PbSe (Cm, No. 8)
functional: r2SCAN shifted to the HSE06 gap+SOC
refractive index at long wavelengths: 3.66
electronic permittivity: 13.4
refractive index at 589 nm: 4.50
birefringence at long wavelengths: 0.374
birefringence at 589 nm: 0.263
onset of direct absorption at 1 per μm: 1.10 eV
expt.: PbSe (Fm-3m): refractive index 4.65 (at 1240 nm); PbSe (cubic, Fm-3m): electronic permittivity 24

MgGaF5 (C2221)
functional: DFT (r2SCAN)
r2SCAN gap without the coupling: 6.82 eV

Au4AgPdMg2 (P4/mmm, No. 123)
functional: DFT (r2SCAN)
states at the Fermi level: 0.30 per eV per atom

NaIrTe2 (P63/mmc), +1.5% biaxial strain in the (0001) plane
functional: PBE0
volume: 26.4 Å³ per atom

Si6O11(C4H10N2)(OH)2 (C2/c)
functional: hybrid DFT (HSE06)
formation energy: -1.58 eV per atom

ordered Sn0.1875Si0.3125Ge0.5 (R3m, No. 160)
functional: DFT-PBEsol
bulk modulus: 66 GPa

Ge5Se6 (C2/m)
functional: hybrid DFT (HSE06)
calculated band gap: 0.00 eV

C4H10N2S (P21/c, No. 14)
functional: r2SCAN+rVV10
formation energy: -0.15 eV per atom

Ag4AcBa (P6/mmm, No. 191)
functional: DFT (r2SCAN)
interband ε2 (3 eV): 5.2
interband ε2 (5 eV): 3.6

SnCaK2Te4 (I-42m, No. 121)
functional: r2SCAN+rVV10 shifted to the HSE06 gap
calculated onset above band gap: 0.64 eV
onset of direct absorption at 10 per μm: 2.61 eV
direct absorption at 589 nm: 0.16 per μm
efficiency of an ideal solar cell 0.5 μm thick by direct absorption: 12.0 %

SrCoRuO6 (P312)
functional: r2SCAN+U
remark: without LO-TO splitting
highest zone-center phonon: 728 cm⁻¹

HfSrO3 (R-3, No. 148)
functional: r2SCAN shifted to the HSE06 gap
refractive index at 589 nm (across c): 1.92
refractive index at 589 nm (along c): 1.88

FeLaO3 perovskite (Pnma, No. 62)
functional: r2SCAN+U
energy above hull: 0.0 meV/atom
density: 6.60 g/cm³
expt.: density 6.631 g/cm³ (perovskite, from unit-cell volume)

MnSe2O8 (C2/m, No. 12)
functional: r2SCAN+rVV10
hole mass (along c): 3.0 m_e
hole mass (along b): 13 m_e
hole mass (normal to the bc plane): 28 m_e

PmPr2Cs3S6 (C2/m, No. 12), antisite promethium on the praseodymium sublattice (PmPr)
functional: DD-RSH-CAM
remark: 4f levels left out
transition level above valence band (+2/0): 0.77 eV
transition level below conduction band (+2/0): 2.94 eV

In2Cu4Ti3 (P-3m1, No. 164)
functional: DFT (r2SCAN)
states at the Fermi level per eV per atom of its element (Ti 3d): 0.80
states at the Fermi level per eV per atom of its element (Cu 3d): 0.072
states at the Fermi level per eV per atom of its element (In 5s): 0.005
states at the Fermi level per eV per atom of its element (In 5p): 0.13

PdKCsGe2 (P-6m2, No. 187), -1% (10-10) biaxial strain
functional: hybrid DFT (HSE06)
volume: 42.9 Å³ per atom

ZnRh2Zr2 (Immm, No. 71)
functional: DFT (r2SCAN)
plasma frequency: 4.18 eV
rms Fermi velocity: 3.70 ×10⁵ m/s
resistivity times mean free path: 12.1 ×10⁻¹⁶ Ω m²
lowest plasma frequency: 3.45 eV
highest plasma frequency: 4.95 eV
resistivity times mean free path along best axis: 9.42 ×10⁻¹⁶ Ω m²

ThBa3Se5S2 (Imm2, No. 44), vacant thorium site (VTh)
functional: r2SCAN+rVV10 with HSE06 band edges
remark: further charges may be stable
transition level above valence band (-1/-2): 1.20 eV
transition level below conduction band (-1/-2): 1.28 eV
transition level above valence band (-2/-3): 1.65 eV
transition level below conduction band (-2/-3): 0.84 eV
transition level above valence band (-3/-4): 1.74 eV
transition level below conduction band (-3/-4): 0.74 eV

Cu3AgIr (Cm, No. 8)
functional: DFT (r2SCAN)
lowest optical phonon at the zone centre (negative if imaginary): 49.13 cm⁻¹

SnRuNiSc (F-43m, No. 216)
functional: DFT (r2SCAN)
magnetisation: 0.18 T
spin polarisation at Fermi level: 62 %

ordered Sc2Mg0.5Zn0.5Ir (R-3m, No. 166)
functional: DFT (r2SCAN)
permittivity at 633 nm (ε1): 3.0
permittivity at 633 nm (ε2): 12

GaInMgO4 (R3m, No. 160)
functional: DFT (r2SCAN)
volume: 11.6 Å³ per atom

Au3Ag4 (C2/m, No. 12)
functional: DFT (r2SCAN)
permittivity at 633 nm (ε1): -16
permittivity at 633 nm (ε2): 3.5

C7H10N6O8S (P-1)
functional: r2SCAN+rVV10
distance to the next valence band: 0.12 eV

KGe2N3 (Cmc21)
functional: DFT (r2SCAN)
energy above hull: 0.0 meV/atom
cohesive energy: 4.09 eV/atom
density: 4.80 g/cm³

In3Sc2YSe6 (C2/m, No. 12)
functional: r2SCAN+rVV10
remark: without LO-TO splitting
highest zone-center phonon: 254 cm⁻¹

glassy SiBON (29 at.% Si, 11.3 at.% B, 29.3 at.% O and 30.5 at.% N)
functional: r2SCAN+rVV10
remark: a learned potential made the glass
harmonic heat capacity (500 K): 1.02 J/(g K)
harmonic heat capacity (600 K): 1.10 J/(g K)

Sr2NiGa (R3m)
functional: r2SCAN+rVV10
elastic constant (C11): 45.0 GPa
elastic constant (C12): 33.3 GPa
elastic constant (C13): 12.9 GPa
elastic constant (C33): 35.5 GPa
elastic constant (C44): 4.8 GPa
elastic constant (C14): 1.9 GPa

BeLiN (P21/c, No. 14), vacant beryllium site (VBe), Δμ at the growth limit of lowest defect ΔHf
functional: r2SCAN with HSE06 band edges
formation energy with Fermi level in mid gap: 3.33 eV

Li4CrW2SbO12 (P1)
functional: hybrid DFT (HSE06)
calculated band gap: 2.77 eV

Al4MnBa (Pmma, No. 51)
functional: DFT (r2SCAN)
shear modulus: 37.5 GPa
Young's modulus: 89.4 GPa
Poisson ratio: 0.19
density: 3.82 g/cm³
hydrostatic bulk modulus: 46.9 GPa
universal anisotropy index: 0.44